Within PBE, sodium thallide (I4_1/amd) is found to have a volume of the conventional unit cell (Z = 4) of 223.4 Å³.